r²SCAN run on Mg3Cd4S7 (P63) finished: net moment = 0.00 μB/formula unit